According to r2SCAN, migration of the chlorine interstitial in anatase titania (q=+1) (remark: this method missed its lab check) has a migration barrier (within the (0 0 1) plane) of 1.09 eV.
According to r2SCAN+U, HfV3O9 [Cc] has an elastic constant (C11) of 58.0 GPa, an elastic constant (C12) of 22.3 GPa, an elastic constant (C13) of 10.7 GPa, an elastic constant (C22) of 82.0 GPa, an elastic constant (C23) of 35.0 GPa and an elastic constant (C33) of 68.8 GPa.
At the r2SCAN+rVV10 level, C8H9BrOS [P-1, No. 2] shows a quadrupole coupling size (S) of 44.9 MHz, a highest NQR line (S) of 24.1 MHz, a field gradient Vzz (Br) of 69.7 ×10²¹ V/m², a field gradient's asymmetry (Br) of 0.05, a quadrupole coupling size (Br) of 520 MHz and a highest NQR line (Br) of 260 MHz.
At the r2SCAN+rVV10 level, a (110) slab of Ba3Sn2O5S2 [I2_13, No. 199] (remark: perhaps lowered by a distortion) shows a surface energy of 0.59 J/m².
According to r2SCAN with spin–orbit coupling, Tl2PbCr2O8 [R-3m, No. 166] has a valence spin splitting of 0.00 meV, a valence spin splitting coefficient α of 0.00 eV Å, a conduction spin splitting of 0.00 meV and a conduction spin splitting coefficient α of 0.00 eV Å.
According to r2SCAN+rVV10, the Nb3Au (100) [Pm-3n]/Li (100) [Im-3m] interface has a work of separation of 2.18 J/m², a shortest distance across of 2.49 Å and a contact potential of 1.48 eV.
At the PBEsol level, vanadium aluminum carbide MAX phase (ε = -3% along [11-20], all other strain components zero) shows a lowest optical phonon at the zone centre (negative if imaginary) of 113.4 cm⁻¹.
According to r2SCAN, Zn3AgCu2 [P4/mmm] (remark: doubtful) has a Drude plasma energy (along c) of 8.917 eV.
According to r2SCAN, Er5Ni3Al3Ge4 [Pmmn, No. 59] has an elastic constant (C44) of 67.3 GPa, an elastic constant (C55) of 87.4 GPa and an elastic constant (C66) of 98.6 GPa.
According to r2SCAN, La2Co2AlC [Immm, No. 71] has a field gradient Vzz (La) of 12.2 ×10²¹ V/m², a field gradient's asymmetry (La) of 0.48, a quadrupole coupling size (La) of 61.0 MHz, a highest NQR line (La) of 12.8 MHz, a field gradient Vzz (Co) of -4.08 ×10²¹ V/m² and a field gradient's asymmetry (Co) of 0.84.
At the isotropic Eliashberg theory in r2SCAN level, Ti3GaN [Cmcm, No. 63] shows a superconducting temperature by isotropic Eliashberg theory in r2SCAN, with any correction for spin-orbit coupling of 0.3 K.
At the r2SCAN level, SrCuMnS3 [P2_1/m, No. 11] shows a quadrupole coupling size (Cu) of 8.69 MHz, a highest NQR line (Cu) of 4.40 MHz, a field gradient Vzz (Mn) of -1.64 ×10²¹ V/m², a field gradient's asymmetry (Mn) of 0.80, a quadrupole coupling size (Mn) of 13.1 MHz and a highest NQR line (Mn) of 3.57 MHz.
According to rev-vdW-DF2, Pd3Si [Pm-3m, No. 221] has a formation energy of -0.41 eV per atom. Experimentally, Pd3Si (Pnma) has a formation enthalpy of -253 kJ/mol (298 K).
According to r2SCAN, Ag3VSe4 [P-43m, No. 215] (remark: doubtful) has a mean electron effective mass of 3.71 electron masses.
According to r2SCAN, TaCrPt2 [P4/mmm] has a field gradient's asymmetry (Ta) of 0.00, a field gradient Vzz (Cr) of 1.20 ×10²¹ V/m² and a field gradient's asymmetry (Cr) of 0.00.
According to r2SCAN, Ca3Ag3Ga8 [Immm, No. 71] has a formation energy of -0.43 eV per atom.